Simulation summary

* trigonal SrVTeO6 (P312): r2SCAN density 4.87 g/cm³, energy above competing phases 22 meV/atom, cohesive energy 5.09 eV/atom
* TeO (P21): r²SCAN+rVV10 density 5.70 g/cm³, energy above competing phases 25 meV/atom, cohesive energy 3.49 eV/atom; vs measured: TeO (amorphous): density 5.68 g/cm³
* a-Sb32Si13Te55: r²SCAN+rVV10 (remark: a learned potential made the glass) density 5.29 g/cm³
* YVO3 (Pnma): r2SCAN density 5.56 g/cm³, energy above competing phases -41 meV/atom, cohesive energy 6.77 eV/atom
* monoclinic SrBiFeTiO6 (Pc): r2SCAN density 6.69 g/cm³, energy above competing phases 27 meV/atom, cohesive energy 5.49 eV/atom
* amorphous GaGeSe (atomic ratio Ga:Ge:Se = 5:10:85): r²SCAN+rVV10 (remark: a learned potential made the glass) density 4.23 g/cm³
* beta′-MoO3: r²SCAN+U density 4.47 g/cm³, energy above competing phases -37 meV/atom; vs measured: MoO3 (orthorhombic, Pnma): density 4.692 g/cm³
* orthorhombic Nb3B3C (Cmcm): r2SCAN density 7.31 g/cm³, energy above competing phases 2 meV/atom, cohesive energy 7.26 eV/atom, states at Fermi level 0.22 per eV per atom
* monoclinic ZnSi2O5 (C2/c): r2SCAN density 4.241 g/cm³, mean distance to the nearest neighbour 1.694 Å, lattice constant a 6.828 Å, lattice constant b 7.823 Å, lattice constant c 6.707 Å, β of the conventional cell 118.2 °
* orthorhombic Nd2EuVSe6 (Pnnm): r2SCAN density 6.46 g/cm³, energy above competing phases 40 meV/atom, states at Fermi level 0.62 per eV per atom
* tetragonal ScAu3 (I4/mmm): r2SCAN density 14.70 g/cm³, energy above competing phases 50 meV/atom, cohesive energy 4.22 eV/atom, states at Fermi level 0.40 per eV per atom
* PbGdFeTiO6 (Pc): r2SCAN density 7.88 g/cm³, energy above competing phases 51 meV/atom, cohesive energy 5.92 eV/atom
* rhombohedral MgZn2GaN3 (R3m): r2SCAN density 5.41 g/cm³, energy above competing phases 30 meV/atom, cohesive energy 3.53 eV/atom
* selenospinel CuRh2Se4, -0.75% biaxial strain in the (100) plane: r2SCAN density 7.141 g/cm³, mean distance to the nearest neighbour 2.413 Å, shortest distance from Rh to its first shell of neighbours 2.481 Å, longest distance from Rh to its first shell of neighbours 2.486 Å, strain normal to the (100) plane 0.957 %
* amorphous Zr20.1Nb10Zn2.3O67.6: r²SCAN+rVV10 (remark: a learned potential made the glass) density 5.238 g/cm³, Young's modulus 115.396 GPa, mean coordination of the cations 6.171, mean bond length 2.081 Å, formation energy -3.284 eV/atom
* amorphous Si21.7Y9.3Al4.6O64.3: a learned potential density 3.062 g/cm³, number density 71.225 atoms/nm³, mean coordination of the cations 4.647
* trigonal K2RhO2F (P-3m1): r2SCAN density 4.607 g/cm³, mean distance to the nearest neighbour 2.330 Å, lattice constant a 3.268 Å, lattice constant c 9.048 Å, mean distance from the K site to its 6 nearest neighbours 2.605 Å
* monoclinic MgFeGa (C2/c): r2SCAN density 5.41 g/cm³, energy above competing phases 6 meV/atom, cohesive energy 3.21 eV/atom, states at Fermi level 0.43 per eV per atom
* amorphous AsSeS (atomic ratio As:Se:S = 35:45:20): r²SCAN+rVV10 (remark: a learned potential made the glass) density 3.954 g/cm³, Young's modulus 14.064 GPa, mean coordination 2.357, mean bond length 2.372 Å, formation energy -0.027 eV/atom
* orthorhombic BaIn2Bi (Cmcm): r²SCAN+rVV10 (remark: elastically unstable) density 7.06 g/cm³
* tetragonal MgCoNi2C (P4/mmm): PBEsol density 6.670 g/cm³, mean distance to the nearest neighbour 2.023 Å, lattice constant a 3.791 Å, lattice constant c 3.682 Å, mean distance from the Co site to its 2 nearest neighbours 1.841 Å
* rhombohedral Mg2Cu3Zn (R-3m): r2SCAN density 5.84 g/cm³, energy above competing phases -6 meV/atom, cohesive energy 2.94 eV/atom, states at Fermi level 0.36 per eV per atom
* orthorhombic LaIrO3 (Pnma): r2SCAN density 9.89 g/cm³, energy above competing phases 75 meV/atom, cohesive energy 6.15 eV/atom
* amorphous AsSe (atomic ratio As:Se = 9:91): r²SCAN+rVV10 (remark: a learned potential made the glass) density 4.245 g/cm³, Young's modulus 12.336 GPa, mean coordination 2.096, mean bond length 2.375 Å, formation energy 0.062 eV/atom
* amorphous AsSe (atomic ratio As:Se = 19:81): r²SCAN+rVV10 (remark: a learned potential made the glass) density 4.334 g/cm³, Young's modulus 13.312 GPa, mean coordination 2.196, mean bond length 2.393 Å, formation energy 0.031 eV/atom
* amorphous La–Al–Hf–O–N (21.3 at.% La, 17.1 at.% Al, 4.3 at.% Hf, 39.5 at.% O and 17.8 at.% N): r²SCAN+rVV10 (remark: a learned potential made the glass) density 5.66 g/cm³
* AgZn2InS4 (I-42m): r²SCAN+rVV10 density 4.62 g/cm³, energy above competing phases 17 meV/atom, cohesive energy 3.43 eV/atom
* amorphous Hf64Sr22Sc14 oxynitride with 18% N: r²SCAN+rVV10 (remark: a learned potential made the glass) density 7.53 g/cm³
* Ba2BiTaO6 (R-3): PBEsol density 8.126 g/cm³, mean distance to the nearest neighbour 2.165 Å, lattice constant a 6.075 Å, lattice constant c 14.59 Å, shortest distance from Bi to another atom 2.337 Å
* tetragonal NbWB2 (I4_1md): r2SCAN density 11.45 g/cm³, energy above competing phases -12 meV/atom, cohesive energy 7.33 eV/atom, states at Fermi level 0.32 per eV per atom
* tetragonal CdZnSe2 (I-42d): r2SCAN density 5.45 g/cm³, energy above competing phases 5 meV/atom, cohesive energy 2.70 eV/atom
* orthorhombic Ti2NbGa (Cmcm): r2SCAN density 6.55 g/cm³, energy above competing phases -7 meV/atom, cohesive energy 5.02 eV/atom, states at Fermi level 0.78 per eV per atom